Computed values

Task: estimate the r²SCAN result for Th7CeO16 [No. 225].
Answer: unit cell volume (96 atoms) 1392 Å³

Q: What does rev-vdW-DF2 give for pyrite-type nickel diselenide?
A: The unit cell volume (12 atoms) is 206.2 Å³.

Q: What does r²SCAN+rVV10 give for AsI3 [R-3]?
A: The unit cell volume (hexagonal axes, Z = 6) is 905.3 Å³.

Task: estimate the r²SCAN result for InRh5La2B2 [No. 127].
Answer: volume of the conventional unit cell 316.8 Å³, number of atoms in the cell 20 and volume per atom 15.84 Å³

Q: What does GGA-PBE give for SnCa [No. 63]?
A: The cell volume is 246.7 Å³ and the number of formula units Z is 4.

Task: estimate the rVV10 result for PtHf2S6 [No. 164].
Answer: volume of the conventional unit cell (9 atoms) 194.5 Å³ and volume per atom 21.61 Å³

Task: estimate the r²SCAN result for scandium oxyorthosilicate [No. 36].
Answer: unit-cell volume (32 atoms) 366.6 Å³

Task: estimate the r²SCAN result for Nb2Ti3V4 [P-3m1].
Answer: cell volume V 140.4 Å³ and number of formula units Z 1

Q: What does LAK give for AlInN2 [No. 187]?
A: The unit cell volume is 51.60 Å³, the number of formula units Z is 1 and the volume per atom is 12.90 Å³.

Task: estimate the r²SCAN+U result for TiGaF6 [No. 2].
Answer: unit cell volume (Z = 1) 100.2 Å³ and volume per atom 12.53 Å³

Q: What does GGA-PBEsol give for cupric oxide [No. 160]?
A: The cell volume (hexagonal axes, Z = 9) is 198.8 Å³.

Q: What does r²SCAN+U give for W4MgSr6O18 [No. 1]?
A: The cell volume (29 atoms) is 419.0 Å³.

Task: estimate the PET-MAD-S 1.6 (machine-learned potential) result for Ba4PoTe3 [No. 221].
Answer: cell volume 353.6 Å³ and number of formula units Z 1

Q: What does rMS-RPBEl give for Zr5Si [No. 155]?
A: The cell volume V (hexagonal axes, Z = 3) is 385.7 Å³.

Q: What does r²SCAN give for cubic perovskite PbSnO3 [Pm-3m]?
A: The conventional cell volume is 67.97 Å³ and the number of formula units Z is 1.

Task: estimate the r²SCAN result for C11b AlCr2 [No. 139].
Answer: unit cell volume 73.69 Å³, number of atoms in the cell 6 and volume per atom 12.28 Å³

Q: What does HSE give for AuPd2Ca3 [No. 123]?
A: The volume of the conventional unit cell (Z = 1) is 137.3 Å³ and the volume per atom is 22.88 Å³.

Q: What does GGA-PBEsol give for GaCoFeTi [No. 216]?
A: The cell volume V is 188.1 Å³, the number of atoms in the cell is 16 and the volume per atom is 11.76 Å³.

Q: What does r²SCAN give for PtCs2H6 [No. 225]?
A: The cell volume is 723.6 Å³, the number of atoms in the cell is 36 and the volume per atom is 20.10 Å³.

Task: estimate the GGA-PBEsol result for Sr2CN2Cl2 [No. 12].
Answer: cell volume 289.2 Å³, number of formula units Z 2 and volume per atom 20.66 Å³

Task: estimate the r²SCAN result for Ga2CoY8 [No. 12].
Answer: unit cell volume 587.6 Å³ and number of atoms in the cell 22

Task: estimate the PET-MAD-S 1.6 (machine-learned potential) result for Hg3STe2 [Cmc21].
Answer: conventional cell volume (24 atoms) 769.9 Å³

Task: estimate the HSE06+D3(BJ) result for Zn2MgCl6 [No. 12].
Answer: unit cell volume 378.4 Å³ and number of formula units Z 2

Q: What does r²SCAN+rVV10 give for YbLu2Te4 [P2/m]?
A: The cell volume (Z = 1) is 225.0 Å³ and the volume per atom is 32.15 Å³.

Q: What does HSE give for barium nickelate [No. 62]?
A: The cell volume V (20 atoms) is 265.8 Å³.

Q: What does GGA-PBEsol give for AlGa2Sb2As [No. 44]?
A: The unit-cell volume is 319.9 Å³ and the number of formula units Z is 2.

Q: What does r²SCAN give for SnCdK2O4 [No. 5]?
A: The unit cell volume (Z = 2) is 285.4 Å³ and the volume per atom is 17.84 Å³.

Q: What does GGA-PBEsol give for Ag2ZnMgCs2S4 [No. 21]?
A: The cell volume is 517.1 Å³ and the number of atoms in the cell is 20.

Task: estimate the optB88-vdW result for AlLa3O [No. 221].
Answer: cell volume V (Z = 1) 127.5 Å³ and volume per atom 25.50 Å³

Task: estimate the r²SCAN result for zinc perrhenate [No. 164].
Answer: cell volume V 179.2 Å³ and number of formula units Z 1

Q: What does GGA-PBEsol give for Mg2CuIn [Cmmm]?
A: The conventional cell volume (Z = 2) is 149.8 Å³.

Q: What does r²SCANh give for AgBiP2Se6 [R-3]?
A: The cell volume V (hexagonal axes, Z = 6) is 1631 Å³.